compound  symmetry  method  electronic density of states at the Fermi level N(EF) [per eV per atom]
Sn2Te3  Pnma  r2SCAN+rVV10  0.10
Y₈P₃Te₄S  No. 166  r2SCAN+rVV10  0.32